Computed values

We ran r2SCAN+rVV10 on BaY2TiO6 (Pnma) and found that its volume of the conventional unit cell (40 atoms) is 604.4 Å³.

We ran PET-MAD-S 1.6+D3(BJ) (machine-learned potential) on wurtzite CdTe (P63mc) and found that its cell volume (4 atoms) is 138.2 Å³.

We ran PET-OMAD-S (machine-learned potential) on monoclinic Si4 V1 W1 (C2/m) and found that its cell volume V (12 atoms) is 155.5 Å³.

When cubic Ca1 F6 Mg1 Rb2 (Fm-3m) is calculated with GGA-PBE, the volume of the unit cell (40 atoms) is 640.4 Å³.

We ran OFR2 on tetragonal Mo5 Ru1 (P4/mmm) and found that its unit-cell volume is 91.16 Å³, its number of atoms in the cell is 6 and its volume per atom is 15.19 Å³.

We ran PET-OMAD-S+D3(BJ) (machine-learned potential) on triclinic Ag8 Se3 Te1 (P1) (remark: doubtful: it relaxed to a cell whose proportions differ from the given one's by over 8%) and found that its unit-cell volume is 223.8 Å³, its number of formula units Z is 1 and its volume per atom is 18.65 Å³.

We ran rVV10 on trigonal Hf1 S2 Se2 Sn1 (P3m1) and found that its unit cell volume (6 atoms) is 150.4 Å³ and its volume per atom is 25.07 Å³.

When tetragonal Ge1 Si3 Ti1 W1 (P4/mmm) is calculated with PET-OMAD-S (machine-learned potential), the unit cell volume is 168.0 Å³ and the number of atoms in the cell is 12.

When tetragonal ordered Si0.25Ge0.75 (P-4m2) is calculated with GGA-PBEsol, the unit cell volume is 88.71 Å³ and the number of atoms in the cell is 4.

When triclinic C12H11AgF3N3O3S2 (P-1) is calculated with r2SCAN+rVV10, the cell volume (Z = 2) is 749.7 Å³.

We ran SevenNet-0 (machine-learned potential) on monoclinic Co1 Ni3 Si4 (Pm) and found that its unit cell volume (8 atoms) is 96.68 Å³.

We ran SevenNet-l3i5 (machine-learned potential) on orthorhombic Cu3 Sn1 (Pmmn) and found that its unit-cell volume (Z = 2) is 115.3 Å³.

When cubic Ge3 Pt4 Zn5 (P-43m) is calculated with r²SCAN, the unit cell volume (Z = 1) is 206.8 Å³.

When trigonal ordered Mg0.5Cd0.5Se (P3m1) is calculated with PET-MAD-S 1.6+D3(BJ) (machine-learned potential), the cell volume V is 108.3 Å³, the number of atoms in the cell is 4 and the volume per atom is 27.08 Å³.

When cubic Cu1 O3 V1 (Im-3) is calculated with SevenNet-l3i5 (machine-learned potential), the volume of the unit cell is 395.2 Å³ and the number of atoms in the cell is 40.

When SiS2 (P42/nmc) is calculated with DFT-LDA, the volume of the conventional unit cell is 118.8 Å³ and the number of atoms in the cell is 6.

We ran r2SCAN+rVV10 on tetragonal Ba2 S1 Te1 (P4/mmm) and found that its unit cell volume is 153.1 Å³, its number of formula units Z is 1 and its volume per atom is 38.27 Å³.

We ran r2SCAN+rVV10 on orthorhombic As1 K1 Li2 (Pmmn) and found that its cell volume (Z = 2) is 183.0 Å³ and its volume per atom is 22.88 Å³.

When MgP4O8 (P-1) is calculated with r²SCAN, the unit cell volume is 172.1 Å³, the number of formula units Z is 1 and the volume per atom is 13.24 Å³.

We ran GGA-PBEsol on tetragonal Pd5 Sc4 Y1 (P4/mmm) and found that its unit cell volume (Z = 1) is 180.7 Å³.

We ran DFT-LDA on cubic Be1 Mg3 S4 (P-43m) and found that its unit cell volume (Z = 1) is 156.9 Å³ and its volume per atom is 19.62 Å³.

When orthorhombic As2 Co2 Mg1 (Fmmm) is calculated with GGA-PBEsol, the unit-cell volume is 295.4 Å³ and the number of atoms in the cell is 20.

We ran revPBE+D3(BJ) on tetragonal ordered Ga0.5Al0.5Sb (P-4m2) and found that its cell volume is 113.8 Å³ and its number of atoms in the cell is 4.

We ran r²SCAN on monoclinic K2 O8 S2 Sr1 (C2) and found that its unit cell volume (Z = 2) is 357.5 Å³.

We ran r²SCAN on Y3InN4 (Cmmm) and found that its unit cell volume is 226.9 Å³ and its number of formula units Z is 2.

When CsSn2Br5 (I4/mcm) is calculated with CHGNet 0.3.0 (machine-learned potential), the volume of the unit cell is 1232 Å³ and the number of formula units Z is 4.

We ran r2SCAN+D3(BJ)+SOC on orthorhombic Bi1 In4 P3 (Amm2) and found that its volume of the unit cell (16 atoms) is 451.1 Å³.

When tetragonal Ag4 S2 Se2 Ti1 (P-421m) is calculated with SevenNet-0 (machine-learned potential), the unit cell volume (Z = 2) is 441.9 Å³.

We ran HSE06+D3 on tetragonal F4 I1 Na1 Pb2 (P4mm) and found that its unit cell volume is 158.8 Å³ and its number of formula units Z is 1.

We ran r²SCAN on Heusler Cu2ZrAl and found that its unit cell volume (Z = 4) is 238.7 Å³.

We ran r²SCAN on rhombohedral Au1 Cr1 Se2 (R-3m) and found that its cell volume (hexagonal axes) is 269.9 Å³ and its number of formula units Z is 3.

We ran r2SCAN+rVV10 on NbFeGe (Pnma) and found that its unit cell volume is 167.9 Å³ and its number of formula units Z is 4.